- AgSn₄Se₅ (I4/m, no. 87): r²SCAN+rVV10 Ag 4d projected DOS at the Fermi level (states/eV per Ag atom) 0.092, Sn 5s projected DOS at the Fermi level (states/eV per Sn atom) 0.18, Sn 5p projected DOS at the Fermi level (states/eV per Sn atom) 0.12, Se 4p projected DOS at the Fermi level (states/eV per Se atom) 0.29
- CaY₅ (P6̄2m, no. 189): r2SCAN Ca 3d projected DOS at the Fermi level (states/eV per Ca atom) 0.24, Y 4d projected DOS at the Fermi level (states/eV per Y atom) 0.64
- CrSn₂ (Fddd, no. 70): r2SCAN Cr 3d projected DOS at the Fermi level (states/eV per Cr atom) 0.61, Sn 5s projected DOS at the Fermi level (states/eV per Sn atom) 0.077, Sn 5p projected DOS at the Fermi level (states/eV per Sn atom) 0.36
- Tm₄B₃C₄ (P1̄, no. 2): r2SCAN Tm 5d projected DOS at the Fermi level (states/eV per Tm atom) 0.20, B 2p projected DOS at the Fermi level (states/eV per B atom) 0.11, C 2p projected DOS at the Fermi level (states/eV per C atom) 0.13